Calculated properties

Calculations on orthorhombic indium vanadate with the RPA on two polymorphs yield a correction by the RPA to the energy above the start of 0.0 meV per atom and an energy above the start by the RPA of 0.0 meV per atom.